Formula  Symmetry  Functional  Remark  Result
Pt7Ge  Fm-3m  r2SCAN  -  unit-cell volume (32 atoms) 488.6 Å³
Zr3C2H  No. 164  LDA  -  unit-cell volume 74.22 Å³; number of atoms in the cell 6; volume per atom 12.37 Å³
PdSnS2  No. 166  PET-OMAD-S (machine-learned potential)  -  unit-cell volume (hexagonal axes, Z = 3) 219.2 Å³; volume per atom 18.27 Å³
WSSe  No. 164  r2SCAN+D3(BJ)  -  unit-cell volume (6 atoms) 115.4 Å³
SrLuF5  No. 15  PET-MAD-S 1.6 (machine-learned potential)  -  unit-cell volume (Z = 4) 368.7 Å³
BaOs2P2  No. 139  r2SCAN  -  unit-cell volume (Z = 2) 201.6 Å³
V3Fe4  No. 139  PBEsol  doubtful  unit-cell volume 162.4 Å³; number of formula units Z 2; volume per atom 11.60 Å³
Sc5CoGa4  No. 123  PBEsol  -  unit-cell volume 174.5 Å³; number of atoms in the cell 10; volume per atom 17.45 Å³
LaPt3Be2  No. 191  r2SCAN  -  unit-cell volume 94.26 Å³; number of atoms in the cell 6
RuCuZn2  Fm-3m  MACE-MPA-0 (machine-learned potential)  -  unit-cell volume 212.3 Å³; number of atoms in the cell 16; volume per atom 13.27 Å³
LiBe2InTe4  No. 31  HSE06  -  unit-cell volume 433.8 Å³; number of atoms in the cell 16
BiAlPAs  No. 156  MACE-MPA-0 (machine-learned potential)  -  unit-cell volume (Z = 1) 107.7 Å³; volume per atom 26.93 Å³